r²SCAN gives RbLiScIn3Te6 (R3m) a total magnetic moment per atom of 0.00 μB/atom.